Q: What does MACE-MPA-0+D3(BJ) (machine-learned potential) give for C4H9PO4Se [Pc, No. 7]?
A: The volume of the unit cell is 447.9 Å³ and the number of atoms in the cell is 38.

Q: What does LDA give for B2 GaCo [Pm-3m, No. 221]?
A: The cell volume is 22.25 Å³, the number of formula units Z is 1 and the volume per atom is 11.12 Å³.

Task: estimate the TM result for Pd2LaSi [R-3m, No. 166].
Answer: volume of the unit cell (hexagonal axes, 12 atoms) 236.9 Å³

Task: estimate the r²SCAN result for Pt2Ti3C2 [P2/m, No. 10].
Answer: unit cell volume (Z = 4) 352.8 Å³ and volume per atom 12.60 Å³